Task: estimate the r2SCANh result for CaCu2O3 (C2/c).
Answer: unit cell volume (24 atoms) 274.1 Å³

Q: What does r2SCAN give for WReSi2 (P-6m2)?
A: The unit cell volume is 57.84 Å³, the number of atoms in the cell is 4 and the volume per atom is 14.46 Å³.

Q: What does vdW-DF2 give for Ag3AlGa2O6 (C2/m)?
A: The unit cell volume (Z = 2) is 314.8 Å³.

Q: What does PBEsol give for monoclinic Ba2S2Se2Sn (P21/m)?
A: The volume of the unit cell is 425.4 Å³ and the number of atoms in the cell is 14.

Q: What does r2SCAN give for cubic Br6K2Pt (Fm-3m)?
A: The volume of the conventional unit cell (36 atoms) is 1115 Å³.

Task: estimate the PBE result for rhombohedral BrCo2P (R3m).
Answer: conventional cell volume (hexagonal axes) 215.1 Å³ and number of formula units Z 3

Task: estimate the PET-OMat-S (machine-learned potential) result for orthorhombic Se4SnTi (Cmmm).
Answer: unit cell volume (Z = 2) 309.6 Å³

Task: estimate the PBE+D3 result for bertrandite (Be4H2O9Si2).
Answer: unit cell volume (Z = 4) 601.8 Å³ and volume per atom 8.850 Å³